MnGa(101) (P4/mmm) on CaAl4O7(100) (C2/c)
functional: r2SCAN+rVV10
minimum interfacial distance: 2.03 angstrom
interface dipole potential step ΔV: 1.68 eV

Ru(0001) (P63/mmc) on NbAs(001) (I41md), coincidence cell 2
functional: r2SCAN+rVV10
minimum interfacial distance: 2.52 angstrom

In(101) (I4/mmm) on CsPbCl3(100) (Pm-3m)
functional: r2SCAN+rVV10
minimum interfacial distance: 2.86 angstrom
interface dipole potential step ΔV: 0.0331 eV

Ta2C(10-10) (P-3m1) on CsHgF3(100) (Pm-3m)
functional: r2SCAN+rVV10
minimum interfacial distance: 1.94 angstrom
interface dipole potential step ΔV: -0.663 eV

P63/mmc Nb2GaC(0001) on R-3m RbLuSe2(0001)
functional: r2SCAN+rVV10
minimum interfacial distance: 3.73 angstrom
interface dipole potential step ΔV: 3.12 eV

NbPd3(001) (I4/mmm) on SrS2(001) (I4/mcm)
functional: r2SCAN+rVV10
minimum interfacial distance: 2.34 angstrom
interface dipole potential step ΔV: -0.292 eV

Fm-3m Ag(100) on Immm Na2PtO2(011), fit 4
functional: r2SCAN+rVV10
minimum interfacial distance: 2.69 angstrom
interface dipole potential step ΔV: 2.11 eV

Sr2Nb5O9(001) (P4/mmm) on Nd2S3(101) (Pnma)
functional: r2SCAN+rVV10
minimum interfacial distance: 2.51 angstrom
interface dipole potential step ΔV: -0.652 eV

NbN(100) (Fm-3m) on Zn3P2(001) (P42/nmc)
functional: r2SCAN+rVV10
minimum interfacial distance: 2.16 angstrom
interface dipole potential step ΔV: -1.17 eV

CuAl(11-2) (C2/m) on WS2(0001) (P63/mmc)
functional: r2SCAN+rVV10
minimum interfacial distance: 2.30 angstrom
interface dipole potential step ΔV: -0.07 eV

Pm-3m ZrRu(111) on Pnma BaSi2O5(100)
functional: r2SCAN+rVV10
minimum interfacial distance: 2.23 angstrom
interface dipole potential step ΔV: 2.75 eV

Au(110) (Fm-3m) on InP(110) (F-43m)
functional: r2SCAN+rVV10
minimum interfacial distance: 2.34 angstrom
interface dipole potential step ΔV: 0.411 eV

HfSiS(001) (P4/nmm) on PbS(110) (Fm-3m)
functional: r2SCAN+rVV10
minimum interfacial distance: 3.18 angstrom
interface dipole potential step ΔV: 0.26 eV

PdCoO2(0001) (R-3m) on Bi2Te3(0001) (R-3m)
functional: r2SCAN+rVV10
minimum interfacial distance: 2.46 angstrom

TiSe2(0001) (P-3m1) on PbTiO3(210) (P4mm)
functional: r2SCAN+rVV10
minimum interfacial distance: 2.91 angstrom

Cr2AlC(0001) (P63/mmc) on PbBi2S4(100) (Pnma)
functional: r2SCAN+rVV10
minimum interfacial distance: 2.21 angstrom

SiO2(001) (I-42d) on RbCaF3(100) (Pm-3m)
functional: r2SCAN+rVV10
minimum interfacial distance: 1.61 angstrom

Mo2B(101) (I4/mcm) on Bi2O2Te(112) (I4/mmm)
functional: r2SCAN+rVV10
minimum interfacial distance: 1.93 angstrom
interface dipole potential step ΔV: -0.00168 eV

Zr9S2(110) (I41/amd) on Bi2O2Te(101) (I4/mmm)
functional: r2SCAN+rVV10
minimum interfacial distance: 1.90 angstrom

SiO2(100) (P41212) on Si2CN4(100) (Aea2)
functional: r2SCAN+rVV10
minimum interfacial distance: 1.61 angstrom

Ag(110) (Fm-3m) on YSF(10-10) (P63/mmc), coincidence cell 2
functional: r2SCAN+rVV10
minimum interfacial distance: 2.60 angstrom
interface dipole potential step ΔV: 0.446 eV

TiN(100) (Fm-3m) on Ag2O(100) (Pn-3m)
functional: r2SCAN+rVV10
minimum interfacial distance: 1.73 angstrom

LaAlO3(01-12) (R-3c) on CaMg2As2(0001) (P-3m1)
functional: r2SCAN+rVV10
minimum interfacial distance: 1.93 angstrom

Fm-3m Cu(111) on Fm-3m SrS(100)
functional: r2SCAN+rVV10
minimum interfacial distance: 2.40 angstrom
interface dipole potential step ΔV: 2.38 eV